First-principles data

crystal, symmetry, method, electron mass m* in the basal (ab) plane [m0], electron effective mass along c [m0]
CsCaSmCl6, P-31c, r2SCAN+rVV10, 7.2, 25